Calculated properties

When Y3Sc3RuPd2 (space group P-62m, hexagonal) is calculated with DFT-PBE, the net moment is 0.00 μB/atom.